Computed values

Crystal & Space group & Method & Result \\
\hline
PtSn$_{3}$S$_{8}$ & R$\bar{3}$m & r2SCAN+rVV10 and r2SCAN & Frohlich constant for electrons 0.783; electron polaron binding energy E$_{p}$ 24 meV; conduction-band polaron mass 0.53 m_0; α$_{h}$ 1.26; polaron binding energy for holes 40 meV; polaron effective mass m$_{p}$* (holes) 1.4 m_0 \\
Cs$_{3}$CdCl$_{5}$ & I4/mcm & r2SCAN+rVV10 and r2SCAN & Frohlich constant for electrons 5.02; electron polaron binding energy E$_{p}$ 89 meV; conduction-band polaron mass 2.2 m_0; average LO phonon energy 16 meV \\